tetragonal La₅Y₃ in P4/mmm by r2SCAN meta-GGA => net magnetic moment 0.00 μB/atom
orthorhombic O₆Ti₂W in Pbcn by r²SCAN+U => net magnetic moment 0.00 μB/atom
trigonal C₂Nb₂Ti in P3̄m1 by r2SCAN meta-GGA => net magnetic moment 0.00 μB/atom
K3PaNp2O9 in P-3m1 by r2SCAN meta-GGA => net magnetic moment 0.00 μB/atom
Mg14ZrMn in Amm2 by r2SCAN meta-GGA => net magnetic moment 0.00 μB/atom
magnetoplumbite-type Fe₁₂O₁₉Sr by PBE0 => net magnetic moment 0.62 μB/atom; vs expt.: saturation moment per atom = 0.644 μB (M-type hexagonal ferrite (magnetoplumbite), 0 K)
tetragonal Be₈Ni₄Sc in I4/mmm by r2SCAN meta-GGA => net magnetic moment 0.00 μB/atom
Co2Si in P-62m by r2SCAN meta-GGA => net magnetic moment 0.68 μB/atom
trigonal C₄TaTi₂V₃ in P3̄m1 by AM05 => net magnetic moment 0.18 μB/atom
ZnTaNbO6 in Pbcn by HSE06 hybrid DFT => net magnetic moment 0.00 μB/atom
orthorhombic Ga₂MoTi₈ in Immm by r2SCAN meta-GGA => net magnetic moment 0.00 μB/atom
monoclinic F₇Fe₃O in Cc by r²SCAN+U => net magnetic moment 0.00 μB/atom
monoclinic Bi₅O₁₂V₂ in C2 by r²SCAN+U => net magnetic moment 0.00 μB/atom
cubic CoGaPdSc in F4̄3m by r2SCAN meta-GGA => net magnetic moment 0.00 μB/atom
monoclinic Cu₂Ni₃S₄ in P2₁/c by r²SCAN+rVV10 => net magnetic moment 0.00 μB/atom
rhombohedral C₂NbV in R3̄m by r2SCAN meta-GGA (remark: the magnetic order is undecided) => net magnetic moment 0.00 μB/atom